{"compound": "Y4CdAuZn2", "space_group": "P2/m", "system": "2 + 2 superlattice", "method": "MACE-MPA-0 (machine-learned potential)", "energy of formation [eV per atom]": -0.5}
{"compound": "Ba2MnPd3As4", "space_group": "P-4m2", "method": "r²SCAN", "energy of formation [eV per atom]": -0.9}
{"compound": "CLuSiTc2", "space_group": "Cmcm", "method": "r²SCAN", "energy of formation [eV per atom]": -0.6}
{"compound": "HfNTi2", "space_group": "Cmc21", "method": "r²SCAN", "energy of formation [eV per atom]": -1.1}
{"compound": "Ga4SiGe3O14", "space_group": "R-3m", "method": "SevenNet-0 (machine-learned potential)", "energy of formation [eV per atom]": -1.7}
{"compound": "ordered LaCo2Sb0.5As1.5", "space_group": "Amm2", "method": "LDA", "remark": "doubtful: it includes the strain energy of another functional's geometry", "energy of formation [eV per atom]": -0.7}
{"compound": "Fe5Ir", "space_group": "Cmmm", "method": "r²SCAN", "energy of formation [eV per atom]": -0.1}
{"compound": "Sn2ZnO3", "space_group": "C2/m", "method": "optB88-vdW", "remark": "doubtful: it includes the strain energy of another functional's geometry", "energy of formation [eV per atom]": -1.3}
{"compound": "Cl5CsSr2", "space_group": "Immm", "method": "r2SCAN+rVV10", "energy of formation [eV per atom]": -2.8}
{"compound": "AgBa2CRu", "space_group": "P4/mmm", "method": "SOGGA", "energy of formation [eV per atom]": 0.2}
{"compound": "ordered Mg0.5Cd0.5S0.5Te0.5", "space_group": "P3m1", "method": "vdW-DF3-opt2", "energy of formation [eV per atom]": -0.8}
{"compound": "Cr8CuGa3Se16", "space_group": "P-4m2", "method": "r²SCAN", "energy of formation [eV per atom]": -0.8}
{"compound": "GaNbO3", "space_group": "P21/c", "method": "r²SCAN", "energy of formation [eV per atom]": -2.4}
{"compound": "CeTiF7", "space_group": "P21", "method": "r2SCAN+U", "energy of formation [eV per atom]": -4.0}
{"compound": "FeLi4NiO6", "space_group": "C2", "method": "r2SCAN+U", "energy of formation [eV per atom]": -1.7}
{"compound": "CuIrMo3Ti3", "space_group": "R3", "method": "N12", "energy of formation [eV per atom]": -0.2}